delafossite LaCuO2 (R-3m)
functional: r2SCAN+D4
remark: doubtful
orientationally averaged effective hole mass (harmonic average): 2.020 m_e